Compound & Symmetry & System & Theory & Remark & Result \\
\hline
Im-3m Nb(110) on Pnma LaLuO3(100) & - & - & r2SCAN+rVV10 with HSE06 band edges & this method failed a lab check: a barrier's change between two metals on one substrate & n-type barrier height 2.00 eV; p-type barrier height 4.56 eV \\
Hf$_{18.18}$Si$_{18.18}$O$_{45.45}$N$_{18.18}$ glass & - & C on the N site & HSE06 & this method missed its lab check in oxides; a learned potential made the glass & σ of the vertical level E − E$_{V}$ over sites, q = +2 → +1 0.30 eV; σ of the vertical level E − E$_{V}$ over sites, q = +1 → +2 0.42 eV; σ of the vertical level E − E$_{V}$ over sites, q = 0 → +1 0.15 eV; σ of the vertical level E − E$_{V}$ over sites, q = 0 → -1 0.33 eV; σ of the vertical level E − E$_{V}$ over sites, q = -1 → 0 0.24 eV \\
NbMoFeRu$_{3}$ZnSn & No. 129 & double counting: fixed, bands: pbesol, kelvin: 600 & PBEsol+DMFT at 600 K with a fixed double counting, paramagnetic & - & band gap of the paramagnetic state from DMFT 0.0 eV; correlation-induced mass enhancement calculated with DMFT 1.92; Sommerfeld coefficient γ per formula unit from DMFT 20.9 mJ/(mol K²); largest long-lived local moment along one axis in paramagnetic DMFT 0.76 μ_B; largest DMFT instantaneous on-site magnetic moment (z component) 1.81 μ_B \\
BaSnGeSbAs & No. 25 & - & Boltzmann equation in r2SCAN & - & fractional contribution of intermode tunnelling to κ$_{ph}$ at T = 300 K from the phonon Boltzmann equation in r2SCAN 18.53 %; r2SCAN Boltzmann-equation mean phonon linewidth relative to frequency at 300 K 2.73 % \\
IrAuSn2 & P-3m1 & - & r2SCAN & - & CIELAB lightness L* 80; colour parameter a* -1; color parameter b* 2; C* 2 \\
triclinic ordered Sn$_{0.5}$Ge$_{0.5}$Se$_{0.125}$S$_{0.125}$Te$_{0.75}$ & No. 2 & (001)-plane biaxial strain: -1.2% & PBEsol & - & strain energy 2.768 meV/atom; mean in-plane stress (negative in compression) -1.234 GPa \\
BaAgB$_{3}$S$_{6}$ & No. 9 & - & r2SCAN & signs depend on the cell's orientation & piezoelectric tensor component e$_{31}$ -0.13 C/m2; piezoelectric tensor component e$_{32}$ -0.02 C/m2; piezoelectric tensor component e$_{33}$ -0.01 C/m2; piezoelectric tensor component e$_{35}$ -0.01 C/m2 \\
BiMg$_{2}$IrO$_{8}$ & No. 65 & - & r2SCAN & - & absolute value of eQV_zz/h at the magnesium nucleus 2.92 MHz; position of the highest-frequency peak in the magnesium NQR spectrum 0.867 MHz \\
Mg$_{3}$ZnIn(001) surface & No. 12 & 9.3 Å film & HSE06 & doubtful: it includes the strain energy of another functional's geometry & surface energy 0.57 J m-2 \\
orthorhombic SrZrO$_{3}$ (001) on Rb$_{2}$O (110) & - & - & r2SCAN+rVV10 with HSE06 band edges & - & hole barrier from SrZrO$_{3}$ into Rb$_{2}$O -1.83 eV; electron barrier from Rb$_{2}$O into SrZrO$_{3}$ 0.72 eV \\
cesium hexafluoroaurate & No. 148 & - & r2SCAN & - & VB1–VB2 splitting 0.00 eV \\
C13H8AuN3S2 & #5 & - & r2SCAN+rVV10 & - & hull distance 286 meV/atom; cohesive energy per atom 5.18 eV atom⁻¹; mass density 2.42 g/cm3; formation energy per atom including spin-orbit coupling 0.120 eV atom⁻¹ \\
39.1Ta$_{2}$O$_{5}$–49.6SiO$_{2}$–11.3Nb$_{2}$O$_{5}$ glass (mol%) & - & - & r2SCAN+rVV10 & a learned potential made the glass & ρ 5.27 g/cm3 \\
I41md NbAs(101) on P-3m1 HfSe2(0001) & - & - & r2SCAN+rVV10 & this method failed a lab check: work of separation & work of separation 0.56 J m-2 \\
ZrPd$_{2}$P$_{2}$ & No. 164 & - & r2SCAN+rVV10 & - & ΔH$_{f}$ -0.91 eV atom⁻¹ \\
CdZnSe$_{2}$ & No. 122 & - & r2SCAN & - & shear modulus G 21 GPa; Young modulus 57 GPa \\